DFT results

| formula | symmetry | functional | refractive index at long wavelengths | electronic permittivity | refractive index at 589 nm | birefringence at long wavelengths | birefringence at 589 nm | onset of direct absorption at 1 per μm [eV] |
|---|---|---|---|---|---|---|---|---|
| InS | No. 58 | r2SCAN shifted to the HSE06 gap | 2.74 | 7.51 | 3.06 | 0.325 | 0.579 | 2.55 |
| YH₂Cl | No. 166 | r2SCAN+rVV10 shifted to the HSE06 gap | 2.17 | 4.72 | 2.32 | 0.196 | 0.309 | 2.66 |